Computed values

* tetragonal PdKPS4 (space group No. 136): r2SCAN+rVV10 rms vibrational amplitude of sulfur in the c direction at 298 K 0.170 Å, root-mean-square displacement of sulfur perpendicular to the c axis at 298 K 0.180 Å
* Cr2VSe4 (space group C2/m): r2SCAN square root of the a-axis mean-square displacement of Se at 298 K 0.082 Å, rms displacement of Se along the b axis at 298 K 0.078 Å, rms vibrational amplitude of selenium in the c direction at 298 K 0.079 Å
* monoclinic WNiDyNaO6 (space group No. 4): r2SCAN+U square root of the a-axis mean-square displacement of Ni at 298 K 0.066 Å, rms displacement of Ni along the b axis at 298 K 0.065 Å, rms vibrational amplitude of nickel in the c direction at 298 K 0.064 Å, square root of the a-axis mean-square displacement of W at 298 K 0.057 Å, rms displacement of W along the b axis at 298 K 0.056 Å, rms vibrational amplitude of tungsten in the c direction at 298 K 0.056 Å
* nevskite (bismuth monoselenide): r2SCAN+rVV10 rms vibrational amplitude of bismuth in the c direction at 298 K 0.143 Å, root-mean-square displacement of bismuth perpendicular to the c axis at 298 K 0.114 Å, rms vibrational amplitude of selenium in the c direction at 298 K 0.117 Å, root-mean-square displacement of selenium perpendicular to the c axis at 298 K 0.101 Å
* tetragonal ScCuOTe (space group No. 129): r2SCAN rms vibrational amplitude of tellurium in the c direction at 298 K 0.094 Å, root-mean-square displacement of tellurium perpendicular to the c axis at 298 K 0.111 Å
* trigonal Ag2CaSrAs2 (space group No. 164): r2SCAN rms vibrational amplitude of arsenic in the c direction at 298 K 0.136 Å, root-mean-square displacement of arsenic perpendicular to the c axis at 298 K 0.090 Å
* orthorhombic samarium aluminate (space group No. 62): r2SCAN square root of the a-axis mean-square displacement of Sm at 298 K 0.066 Å, rms displacement of Sm along the b axis at 298 K 0.060 Å, rms vibrational amplitude of samarium in the c direction at 298 K 0.061 Å, square root of the a-axis mean-square displacement of Al at 298 K 0.056 Å, rms displacement of Al along the b axis at 298 K 0.055 Å, rms vibrational amplitude of aluminum in the c direction at 298 K 0.055 Å
* monoclinic CuDy2B8O16 (space group No. 14): r2SCAN square root of the a-axis mean-square displacement of B at 298 K 0.063 Å, rms displacement of B along the b axis at 298 K 0.068 Å, rms vibrational amplitude of boron in the c direction at 298 K 0.080 Å, square root of the a-axis mean-square displacement of O at 298 K 0.075 Å, rms displacement of O along the b axis at 298 K 0.082 Å, rms vibrational amplitude of oxygen in the c direction at 298 K 0.100 Å
* orthorhombic gadolinium cuprate (space group No. 64): r2SCAN square root of the a-axis mean-square displacement of Gd at 298 K 0.075 Å, rms displacement of Gd along the b axis at 298 K 0.072 Å, rms vibrational amplitude of gadolinium in the c direction at 298 K 0.074 Å, square root of the a-axis mean-square displacement of Cu at 298 K 0.083 Å, rms displacement of Cu along the b axis at 298 K 0.064 Å, rms vibrational amplitude of copper in the c direction at 298 K 0.063 Å
* monoclinic UO2(H2PO2)2·H2O (space group No. 14): r2SCAN+rVV10 square root of the a-axis mean-square displacement of U at 298 K 0.129 Å, rms displacement of U along the b axis at 298 K 0.111 Å, rms vibrational amplitude of uranium in the c direction at 298 K 0.129 Å, square root of the a-axis mean-square displacement of H at 298 K 0.245 Å, rms displacement of H along the b axis at 298 K 0.229 Å, rms vibrational amplitude of hydrogen in the c direction at 298 K 0.225 Å
* rhombohedral AgTl2I3 (space group No. 148): r2SCAN+rVV10 rms vibrational amplitude of thallium in the c direction at 298 K 0.180 Å, root-mean-square displacement of thallium perpendicular to the c axis at 298 K 0.197 Å, rms vibrational amplitude of silver in the c direction at 298 K 0.173 Å, root-mean-square displacement of silver perpendicular to the c axis at 298 K 0.224 Å, rms vibrational amplitude of iodine in the c direction at 298 K 0.152 Å, root-mean-square displacement of iodine perpendicular to the c axis at 298 K 0.162 Å
* tetragonal V2MnK2O7 (space group No. 113): r2SCAN+U rms vibrational amplitude of oxygen in the c direction at 298 K 0.141 Å, root-mean-square displacement of oxygen perpendicular to the c axis at 298 K 0.149 Å